DFT results

At the r²SCAN level, Hf3Ti2Co2Pd13 in P4/mmm shows a bulk modulus B of 191 GPa.